First-principles data

HfRhPtZn [No. 216] | r²SCAN | interband ε2 (3 eV): 13 | interband ε2 (5 eV): 12
V2Pd3 [No. 139] | r²SCAN | interband ε2 (0.5 eV): 93 | interband ε2 (0.75 eV): 73 | interband ε2 (1 eV): 52 | interband ε2 (1.25 eV): 40 | interband ε2 (1.5 eV): 32 | interband ε2 (2 eV): 23
Hf2AgZn16 [R3m] | r²SCAN | interband ε2 (3 eV): 27 | interband ε2 (5 eV): 6.8
YPdSn [No. 189] | r²SCAN | interband ε2 (0.5 eV): 16 | interband ε2 (0.75 eV): 9.2 | interband ε2 (1 eV): 22 | interband ε2 (1.25 eV): 37 | interband ε2 (1.5 eV): 34 | interband ε2 (2 eV): 15
ZrCo4Rh [No. 216] | r²SCAN | interband ε2 (3 eV): 19 | interband ε2 (5 eV): 8.3
Ti4Mo3Ni [No. 47] | r²SCAN | interband ε2 (3 eV): 19 | interband ε2 (5 eV): 12
Ca3Mg2Ni7 [No. 166] | r²SCAN | interband ε2 (3 eV): 10 | interband ε2 (5 eV): 3.4
Sr5Cd2Sb5F [No. 63] | r²SCAN+rVV10 | interband ε2 (0.5 eV): 0.61 | interband ε2 (0.75 eV): 0.64 | interband ε2 (1 eV): 0.83 | interband ε2 (1.25 eV): 1.2 | interband ε2 (1.5 eV): 1.6 | interband ε2 (2 eV): 4.3